Calculated properties

| Formula | Symmetry | Case | Method | Remark | Formation energy [eV per atom] |
|---|---|---|---|---|---|
| Sr3Ni4As4 | Immm | - | r2SCAN+rVV10 | - | -0.65 |
| Nb6AlSb | Pm-3 | 1 + 1 superlattice | GGA-PBEsol | - | -0.25 |
| CaPtSb | Pnma | - | r²SCAN | - | -1.09 |
| beta-lutetium borate | - | - | r2SCANh | - | -3.35 |
| Ti4Mn2Ir4NiPtAl4 | I-42m | - | MACE-MPA-0 (machine-learned potential) | - | -0.81 |
| monoclinic AlNbO4 | C2/m | - | r²SCAN | - | -3.09 |
| BiSn4Te3 | I4/mmm | - | r2SCAN+rVV10 | - | -0.17 |
| Ta2WMoSe8 | P3m1 | - | optB88-vdW | - | -0.71 |
| OsGe2 | C2/m | - | r²SCAN | - | -0.06 |
| KTcAs | P4/nmm | - | r²SCAN | - | -0.34 |
| Li2CaRuF8 | Cmmm | - | r²SCAN | - | -2.92 |
| Tl7Sb2 | Im-3m | - | r2SCAN+rVV10 | - | -0.02 |
| SrTi2HfO6 | P-6m2 | - | rMS-RPBEl | doubtful: it includes the strain energy of another functional's geometry | -2.25 |
| Na2ZnSi2O6 | C2/c | - | r²SCAN | - | -2.53 |
| VCrGaC | P3m1 | P3m1 order with 17% unlike pairs | r²SCAN | - | -0.31 |
| Al3InSb4 | P-43m | - | PET-MAD-S 1.6+D3(BJ) (machine-learned potential) | - | -0.21 |